| crystal | space group | theory | result |
|---|---|---|---|
| InAsAl2P4 | P3m1, no. 156 | r²SCAN+D3(BJ) | volume of the conventional unit cell (8 atoms) 174.8 Å³; volume per atom 21.85 Å³ |
| Pt2NiAg | P4/mmm, no. 123 | MACE-MPA-0 (machine-learned potential) | volume of the conventional unit cell 59.78 Å³; number of atoms in the cell 4; volume per atom 14.95 Å³ |
| Li2CdGeSe2Te2 | Fmm2 | DFT-PBEsol | volume of the conventional unit cell 866.3 Å³; number of formula units Z 4; volume per atom 27.07 Å³ |
| Cs3Hf3Ge3TaO16 | R3m, no. 160 | r²SCANh | volume of the conventional unit cell (hexagonal axes, 78 atoms) 1656 Å³ |
| Y5Sc3As7P | R3m, no. 160 | DFT-r2SCAN | volume of the conventional unit cell (hexagonal axes, 48 atoms) 1102 Å³ |
| MgFeO2 | P4/mmm, no. 123 | PET-OMat-S (machine-learned potential) | volume of the conventional unit cell (Z = 1) 44.85 Å³ |
| Pt2Si | P6_3/mmc, no. 194 | DFT-PBEsol | volume of the conventional unit cell (Z = 2) 87.35 Å³ |
| U3O7S | Pm | r²SCAN+U | volume of the conventional unit cell (11 atoms) 179.2 Å³; volume per atom 16.29 Å³ |